Calculations on Ag9CuIn2Sn4 (#8) with LAK yield a unit cell volume of 690.1 Å³ and a number of formula units Z of 2.
Calculations on Sr2Cu2MgO2Se2 (#139) with DFT-PBEsol yield a conventional cell volume of 294.5 Å³, a number of atoms in the cell of 18 and a volume per atom of 16.36 Å³.
With DFT (LDA), we obtain for C4HClN2S2 (#14) a unit cell volume of 589.9 Å³ and a number of atoms in the cell of 40.
With DFT-r2SCAN, we obtain for Nb2W3 (#166) a cell volume (hexagonal axes) of 248.4 Å³ and a number of formula units Z of 3.
With LAK, we obtain for HfTa2MoC4 (#160) a cell volume (hexagonal axes, 24 atoms) of 274.4 Å³.
With DFT-r2SCAN, we obtain for TaNbC2 (#123) a volume of the conventional unit cell (4 atoms) of 44.79 Å³.
With r²SCAN+rVV10, we obtain for ZrGaNi6 (#123) a unit cell volume of 94.50 Å³, a number of formula units Z of 1 and a volume per atom of 11.81 Å³.
Calculations on Bi2O2BrCl3 (#8) with DFT-r2SCAN yield a unit-cell volume of 365.6 Å³ and a number of formula units Z of 2.
With RPBE, we obtain for MgIn2S4 (Fd-3m) a volume of the conventional unit cell (56 atoms) of 1351 Å³.
Calculations on Ta4VMn5 (#123) with DFT-PBEsol yield a unit-cell volume of 133.9 Å³, a number of formula units Z of 1 and a volume per atom of 13.39 Å³.
Calculations on GeSi5 (R32) with DFT (LDA) yield a volume of the conventional unit cell (hexagonal axes, 36 atoms) of 715.6 Å³ and a volume per atom of 19.88 Å³.
Calculations on Al2WMo (#225) with DFT-PBEsol yield a unit-cell volume of 238.5 Å³ and a number of atoms in the cell of 16.